| crystal | symmetry | case | method | remark | substitution energy [eV] |
|---|---|---|---|---|---|
| Ti3Nb13 | Amm2, no. 38 | scandium at the titanium position (next to 12 Nb and 2 Ti), site fraction 1/6 | SOGGA | doubtful: it includes the strain energy of another functional's geometry | 0.47 |
| MgAgSe2O6 | C2/m, no. 12 | iodine at the selenium position, site fraction 1/6 | r2SCAN meta-GGA | doubtful | 1.51 |
| Sc2RuBi | P4/mmm, no. 123 | manganese at the scandium position, site fraction 1/16 | r2SCAN meta-GGA | doubtful | 1.20 |
| MgLaSn | P63/mmc | As substituting for Sn, 1 in 12 | optB88-vdW | doubtful: it includes the strain energy of another functional's geometry | -0.60 |